compound & symmetry & functional & result \\
\hline
Fe2Co2Ge & R-3m & DFT-PBEsol & conventional cell volume (hexagonal axes) 167.5 Å³; number of formula units Z 3 \\
RePt8 & I4/mmm, No. 139 & DFT (LDA) & conventional cell volume 266.0 Å³; number of formula units Z 2; volume per atom 14.78 Å³ \\
cobalt phosphosulphide & Pmn21, No. 31 & r2SCAN+rVV10 & cell volume (6 atoms) 80.10 Å³ \\
NiIn2Se4 & P1, No. 1 & r2SCAN+rVV10 & conventional cell volume 182.2 Å³; number of atoms in the cell 7 \\